Task: estimate the r²SCAN result for AuBe5-type Cu₅Gd.
Answer: unscreened plasma energy of free electrons 2.98 eV, least unscreened plasma energy over polarisations 2.89 eV, lowest plasmon 9.95 eV, plasmonic quality −ε1/ε2 at 633 nm 0.19, sunlight absorbed by an opaque piece 37 % and daylight through a 10 nm film 25 %

Task: estimate the r²SCAN result for Sc2ZrZn8 in Immm.
Answer: unscreened plasma energy of free electrons 3.59 eV, least unscreened plasma energy over polarisations 2.92 eV, lowest plasmon 13.75 eV, sunlight absorbed by an opaque piece 42 %, daylight through a 10 nm film 23 % and width of hyperbolic range 0.00 eV

Task: estimate the r²SCAN result for orthorhombic CaRhIn₄ intermetallic in Cmcm, no. 63.
Answer: unscreened plasma energy of free electrons 4.75 eV, least unscreened plasma energy over polarisations 4.21 eV, lowest plasmon 11.73 eV, plasmonic quality −ε1/ε2 at 633 nm 0.53, sunlight absorbed by an opaque piece 32 % and daylight through a 10 nm film 25 %

Task: estimate the r²SCAN result for hexagonal Hf₆RuSn₂ intermetallic in P6̄2m, no. 189.
Answer: unscreened plasma energy of free electrons 3.85 eV, least unscreened plasma energy over polarisations 1.97 eV, lowest plasmon 17.28 eV, sunlight absorbed by an opaque piece 45 %, daylight through a 10 nm film 25 % and width of hyperbolic range 0.00 eV